Computed values

r2SCAN+rVV10 predicts that BiSbTe<sub>3</sub> (0 0 1) (P2/m) (top layer 2 Te, then BiSb) has an outer atoms move out from slab middle (Te) of -0.01 Å.